Computed values

When monolayer ZrS2 on Sn(101) is calculated with r2SCAN+rVV10 with HSE06 band edges (remark: this method failed a lab check: a barrier's change between two contacts, against spectra), the electron injection barrier is 0.32 eV and the hole injection barrier is 1.666 eV.

We ran r2SCAN with HSE06 band edges on the VRh3/ZnO(10-10) interface (remark: this method failed its lab check) and found that its electron injection barrier is -0.04 eV and its hole injection barrier is 2.54 eV.

When a Ti9Se2(100) contact to Dy2O3(110) is calculated with r2SCAN+rVV10 with HSE06 band edges (remark: this method failed a lab check: a barrier's change between two metals on one substrate; 4f levels left out), the electron injection barrier is 1.07 eV and the hole injection barrier is 4.42 eV.

When the interface between W(110) and baddeleyite-type ZrO2(−111) is calculated with r2SCAN+rVV10 with HSE06 band edges, the electron injection barrier is 1.49 eV.

When a NbSi2(0001) contact to ZnTe(110) is calculated with r2SCAN+rVV10 with HSE06 band edges (remark: this method failed a lab check: a barrier's change between two metals on one substrate), the electron injection barrier is 1.15 eV and the hole injection barrier is 0.88 eV.

We ran r2SCAN+rVV10 with HSE06 band edges on Fm-3m Pb(100) on I-42d SiO2(001) (remark: this method failed a lab check: a barrier's change between two metals on one substrate) and found that its electron injection barrier is 3.44 eV and its hole injection barrier is 4.39 eV.

We ran r2SCAN with HSE06 band edges on Re on Cd2SeTe(110) (remark: this method failed a lab check: a barrier's change between two contacts on one III–V crystal; this method failed a lab check: a barrier's change between two nitrides or other such compounds on Si or Ge) and found that its electron injection barrier is -0.370 eV and its hole injection barrier is 1.47 eV.

We ran r2SCAN with HSE06 band edges on the α-FeSi2/InAlP2(001) interface (remark: this method failed a lab check: a barrier's change between two contacts on one III–V crystal; this method failed a lab check: a barrier's change between two nitrides or other such compounds on Si or Ge) and found that its electron injection barrier is 1.04 eV and its hole injection barrier is 1.19 eV.

When the HfOs/β-Ga2O3(001) interface is calculated with r2SCAN with HSE06 band edges (remark: this method failed its lab check), the electron injection barrier is 0.37 eV and the hole injection barrier is 3.82 eV.

We ran r2SCAN+rVV10 with HSE06 band edges on a TiAl3(112) contact to CuAlS2(110) (remark: this method failed a lab check: a barrier's change between two metals on one substrate) and found that its electron injection barrier is 1.41 eV and its hole injection barrier is 1.73 eV.

We ran r2SCAN+rVV10 with HSE06 band edges on the interface between Tl(0001) and corundum-type Al2O3(11−20) and found that its electron injection barrier is 2.53 eV.

We ran r2SCAN+rVV10 with HSE06 band edges on a Nb(110) contact to KLaO2(10-14), coincidence cell 3 (remark: this method failed a lab check: a barrier's change between two metals on one substrate) and found that its electron injection barrier is 0.843 eV and its hole injection barrier is 4.29 eV.

We ran r2SCAN+rVV10 with HSE06 band edges on Pnma IrSi(010) on P-4m2 Ga2AsP(100) [zincblende (110)] (remark: this method failed a lab check: a barrier's change between two metals on one substrate) and found that its electron injection barrier is 1.08 eV and its hole injection barrier is 0.68 eV.

When Fm-3m Pt(111) on P63/mmc MoTe2(0001) is calculated with r2SCAN+rVV10 with HSE06 band edges (remark: this method failed a lab check: a barrier's change between two metals on one substrate), the electron injection barrier is 0.536 eV and the hole injection barrier is 0.672 eV. Experiment gives Pt on MoTe2 a Schottky barrier for holes of 40 meV (exfoliated channel, flat-band condition, thermionic emission).

We ran r2SCAN with hybrid band edges on the GaN/Ca0.9Al0.1O1.05 interface (remark: a learned potential made the glass; this method failed a lab check: barrier for electrons) and found that its conduction-edge offset (Ca0.9Al0.1O1.05 minus GaN) is 1.26 eV.

We ran r2SCAN+rVV10 with HSE06 band edges on a Fe(100) contact to Ba2ZnN2(001) (remark: this method failed a lab check: a barrier's change between two metals on one substrate) and found that its electron injection barrier is 0.08 eV and its hole injection barrier is 1.10 eV.

When the interface between Rh(111) and Y2Si2O7(110) is calculated with r2SCAN+rVV10 with HSE06 band edges, the electron injection barrier is 2.83 eV.

We ran r2SCAN with hybrid band edges on the 4H-SiC/Ta0.9Si0.1O2.45 interface (remark: a learned potential made the glass; this method failed a lab check: barrier for electrons) and found that its conduction-edge offset (Ta0.9Si0.1O2.45 minus 4H-SiC) is 0.313 eV.

We ran r2SCAN with HSE06 band edges on the ZrC/AlGaN2(10-10) interface (remark: this method failed its lab check) and found that its electron injection barrier is 1.52 eV and its hole injection barrier is 2.66 eV.

When a LaSn3(110) contact to BAs(110) is calculated with r2SCAN+rVV10 with HSE06 band edges (remark: this method failed a lab check: a barrier's change between two metals on one substrate), the electron injection barrier is 1.39 eV and the hole injection barrier is 0.36 eV.

When the interface between Ni(001) and Sb2O3(100) is calculated with r2SCAN+rVV10 with HSE06 band edges, the electron injection barrier is 1.27 eV.

We ran r2SCAN+rVV10 with HSE06 band edges on a Cr(111) contact to SrZn2As2(0001) (remark: this method failed a lab check: a barrier's change between two metals on one substrate) and found that its electron injection barrier is 0.36 eV and its hole injection barrier is 0.73 eV.

When Im-3m Cr(100) on P-31m BaSb2O6(11-20) is calculated with r2SCAN+rVV10 with HSE06 band edges (remark: this method failed a lab check: a barrier's change between two metals on one substrate), the electron injection barrier is 0.89 eV and the hole injection barrier is 3.98 eV.

When the interface between Al(111) and baddeleyite-type HfO2(−111) is calculated with r2SCAN+rVV10 with HSE06 band edges, the electron injection barrier is 1.44 eV. When Al on HfO2 is measured, the Schottky barrier for electrons is 2.5 eV (ALD film on (100) Si, internal photoemission).